Task: estimate the DFT-HSE06 result for Sr2NiPtO6 [P2_1/c, No. 14].
Answer: calculated E_g 0.48 eV

Q: What does DFT-r2SCAN give for La3CuZn2 [P4/mmm]?
A: The calculated E_g is 0.00 eV.

Task: estimate the DFT-HSE06 result for aluminum orthoborate [P-62c, No. 190].
Answer: calculated E_g 7.89 eV

Task: estimate the DFT-HSE06 result for GdNiSb [F-43m, No. 216].
Answer: calculated E_g 0.50 eV

Task: estimate the DFT-HSE06 result for ordered ScSe0.2Te0.8 [R-3m, No. 166].
Answer: calculated E_g 0.00 eV

Q: What does optB88-vdW give for Nb4W5 [P-3m1, No. 164]?
A: The calculated E_g is 0.00 eV.

Task: estimate the rSCAN result for In5GaAs3Sb3 [Pmm2] (+1.5% biaxial strain in the (100) plane).
Answer: calculated E_g 0.00 eV

Task: estimate the DFT-HSE06 result for Mg3Ir2H12 [Cm, No. 8].
Answer: calculated E_g 4.41 eV

Q: What does r2SCAN+U give for Na2NiIn2O5 [R3m, No. 160]?
A: The calculated E_g is 1.66 eV.

Q: What does DFT-HSE06 give for Ru3CN2 [Amm2]?
A: The calculated E_g is 0.00 eV.

Task: estimate the DFT-HSE06 result for IGZO [Imma, No. 74].
Answer: calculated E_g 3.39 eV
Measurements on InGaZnO4 (R-3m) find a band gap of 3.5 eV (single crystal).

Task: estimate the DFT-HSE06 result for Na8AmSi6O18 [R-3m].
Answer: calculated E_g 2.86 eV

Task: estimate the r2SCAN+rVV10 result for Cs2BeI5 [Cm, No. 8].
Answer: calculated E_g 0.00 eV

Q: What does DFT-HSE06 give for AuCuIn2O4 [P-6m2, No. 187] (external pressure of 4 GPa)?
A: The calculated E_g is 1.31 eV.

Task: estimate the DD-r2SCANH+SOC result for Cs2LiInCl6 [P-3m1, No. 164] (+0.75% axial strain in the [1-100] direction).
Answer: calculated E_g 7.17 eV

Task: estimate the DFT-r2SCAN result for InGa2 [P63/mmc].
Answer: calculated E_g 0.00 eV